DFT results

Calculations on Au3CuAg2 in C2/m with HSE06 yield a volume of the conventional unit cell (12 atoms) of 200.5 Å³ and a volume per atom of 16.70 Å³.

With r²SCAN, we obtain for Ba4PdSn11O16 in Pm a volume of the conventional unit cell of 619.5 Å³ and a number of formula units Z of 1.